r²SCAN gives ScHf2Zr (space group Imm2) a 3d-projected electron count per Sc site in the occupied bands of 1.8, an occupied Sc 3d band center relative to the Fermi level of -1.18 eV, a 5d-projected electron count per Hf site in the occupied bands of 3.1, an occupied Hf 5d band center relative to the Fermi level of -1.41 eV, a 4d-projected electron count per Zr site in the occupied bands of 3.2 and an occupied Zr 4d band center relative to the Fermi level of -1.38 eV.